stannite-type Cu2HgSnTe4 by r²SCAN+rVV10 => K0 52 GPa
triclinic C13H11NSSe (space group P-1) by r²SCAN+rVV10 => K0 12 GPa
cubic Sc6Ga2CO (space group Fm-3m) by r2SCAN => K0 109 GPa
tetragonal YMnCoGe2 (space group I-4m2) by r2SCAN => K0 100 GPa